Simulation summary

When n-type carriers in Pr2Ti2O5S2 [I4/mmm, no. 139] is calculated with r2SCAN+SOC (remark: The undoped crystal's own electrons and holes change the coefficient by 10 μV/K or more up to 10¹⁸ per cm³ at 900 K, and the second set's often at heavier doping and lower temperature too. Those values hang on the gap, and on giving electrons and holes the same relaxation time. r2SCAN usually makes a gap too narrow. In the DFT code and without spin-orbit coupling, HSE06 gives these bands a gap of 2.05 eV), the Seebeck coefficient at 900 K (doping 1e+18 per cm³) is -638 μV/K, the Seebeck coefficient at 900 K (doping 1e+19 per cm³) is -474 μV/K, the Seebeck coefficient at 900 K (doping 1e+20 per cm³) is -276 μV/K and the Seebeck coefficient at 900 K (doping 1e+21 per cm³) is -93 μV/K.
When P21/c TaON(11-1) on F-43m AgI(100) is calculated with r2SCAN+rVV10 with HSE06 band edges, the valence offset (film less substrate) is -1.57 eV and the conduction offset (film less substrate) is -0.77 eV.
When HfFeAl [Amm2, no. 38] is calculated with r²SCAN, the states at the Fermi level per eV per atom of its element (Hf 5d) is 0.71, the states at the Fermi level per eV per atom of its element (Fe 3d) is 0.63 and the states at the Fermi level per eV per atom of its element (Al 3p) is 0.18.
We ran r2SCAN+SOC on holes in In3GaF6 [Fmmm, no. 69] (remark: The undoped crystal's own electrons and holes change the coefficient by 10 μV/K or more up to 10¹⁸ per cm³ at 900 K, and the second set's often at heavier doping and lower temperature too. Those values hang on the gap, and on giving electrons and holes the same relaxation time. r2SCAN usually makes a gap too narrow. HSE06 gives these bands a gap of 1.83 eV) and found that its highest power factor over relaxation time (300 K) is 13 ×10¹⁰ W/(m K² s), its highest power factor over relaxation time (600 K) is 28 ×10¹⁰ W/(m K² s) and its highest power factor over relaxation time (900 K) is 41 ×10¹⁰ W/(m K² s).